Simulation summary

Compound; Space group; Theory; ΔEf [eV/atom]
TiNiTeO6; P42nm; r2SCAN+U; -1.94
Os9Re9B2; Pmm2; r2SCAN; -0.12
Al2In3NP4; R3m; PBEsol; -0.28
Zn2AgCa; R3m; WC; -0.21